Calculated properties

formula & symmetry & theory & remark & cell volume V (Z = 1) [Å³] & volume per atom [Å³] \\
\hline
tetragonal Fe₂CoGe & P4/mmm & r2SCAN & doubtful & 48.91 & 12.23 \\